Computed values

Calculations on PbNb2O6 (Pbcn) (start: r²SCAN, carriers: holes) with G0W0 from r2SCAN, with spin-orbit coupling where it matters, averaged at 300 K, over all directions yield a direction-averaged hole mass from G0W0 of 1.72 m0.